Simulation summary

crystal	symmetry	theory	principal EFG component Vzz at the Ca site [×10²¹ V/m²]	electric field gradient asymmetry η at the calcium nucleus	Ca quadrupolar coupling constant CQ (absolute value) [MHz]	highest zero-field quadrupole resonance frequency of the Ca nuclei [MHz]	principal EFG component Vzz at the In site [×10²¹ V/m²]	electric field gradient asymmetry η at the indium nucleus
CaInBi2	P4/mmm	r2SCAN+rVV10	-0.67	0.00	0.663	0.142	3.50	0.00